Calculated properties

| Formula | Space group | Method | Result |
|---|---|---|---|
| C$_{2}$TaW$_{2}$ | P6$_{3}$/mmc | PET-OMat-S (machine-learned potential) | unit-cell volume 126.6 Å³; number of formula units Z 2 |
| KO$_{5}$Sc$_{3}$ | Pnma | r2SCAN meta-GGA | unit cell volume 495.7 Å³; number of formula units Z 4; volume per atom 13.77 Å³ |
| In$_{5}$ZnZr$_{6}$ | Cmmm | r2SCAN meta-GGA | unit cell volume (24 atoms) 512.9 Å³ |
| Al$_{3}$BaTi$_{5}$ | P2$_{1}$/m | r2SCAN meta-GGA | unit-cell volume 390.1 Å³; number of formula units Z 2 |
| Ta2NiS5 | Cmcm | OFR2 | cell volume V 641.0 Å³; number of atoms in the cell 32; volume per atom 20.03 Å³ |
| Cl$_{2}$O$_{2}$Sn$_{2}$Zn | C2/m | rVV10 | unit cell volume 277.9 Å³; number of formula units Z 2; volume per atom 19.85 Å³ |
| Br$_{3}$C$_{2}$I$_{3}$Rb$_{8}$ | R$\bar{3}$m | r2SCAN meta-GGA | conventional cell volume (hexagonal axes) 1886 Å³; number of formula units Z 3 |
| O$_{2}$PbSTi | P4/mmm | DFT-LDA | cell volume V (5 atoms) 73.44 Å³; volume per atom 14.69 Å³ |
| Cu3ZrTeI5 | P31 | r2SCAN+rVV10 | cell volume V (Z = 3) 933.9 Å³ |
| O$_{12}$Y$_{4}$Zr$_{3}$ | P$\bar{1}$ | r2SCAN meta-GGA | volume of the unit cell 251.9 Å³; number of atoms in the cell 19 |
| KAgZnF4 | I4mm, tetragonal | HSE06 hybrid DFT | cell volume V 208.5 Å³; number of formula units Z 2; volume per atom 14.89 Å³ |
| ordered Cd$_{0.6}$Zn$_{0.4}$S | I$\bar{4}$m2 | PET-OMAD-S (machine-learned potential) | unit cell volume (20 atoms) 447.9 Å³ |
| Cu$_{2}$S$_{3}$Zr | C2/m | r2SCAN+D3(BJ) | conventional cell volume (Z = 4) 438.1 Å³ |
| Al$_{4}$CoRuSc$_{3}$ | P$\bar{6}$ | r2SCAN meta-GGA | cell volume V (Z = 1) 151.5 Å³ |
| HgMg$_{3}$Se$_{4}$ | Cmmm | DFT (PBEsol) | conventional cell volume 338.9 Å³; number of formula units Z 2 |
| C4S2F12 | P21/c | r2SCAN+rVV10 | unit cell volume (36 atoms) 438.8 Å³; volume per atom 12.19 Å³ |